PBEsol run on Nb3Mo in Fm-3m, No. 225 finished: coefficient of linear expansion at room temperature averaged over the three principal axes = 6.625 ×10⁻⁶ K⁻¹, macroscopic Grüneisen parameter at room temperature = 1.724, CP(T = 300 K) = 97.72 J/(mol K), S_298.15 = 127.36 J/(mol K)
a learned potential, quasi-harmonic to first order, at constant pressure, on a structure that the potential relaxed and DFT didn't run on Li3Tl7 in P63mc, No. 186 finished: heat capacity at constant pressure at 300 K by a learned potential = 253 J/(mol K)